Computed values

tolbachite (CuCl2) (space group C2/m)
functional: rev-vdW-DF2
unit cell volume: 128.6 Å³
number of formula units Z: 2

V-Ni-Pd compound VNiPd (space group Imm2)
functional: r2SCAN
conventional cell volume (Z = 2): 76.62 Å³

Zr₃P (zirconium phosphide) (space group P4₂/n)
functional: r2SCAN
volume of the conventional unit cell (32 atoms): 631.4 Å³

hcp Ru (space group P63/mmc)
functional: EAM (force field)
unit cell volume: 27.16 Å³
number of atoms in the cell: 2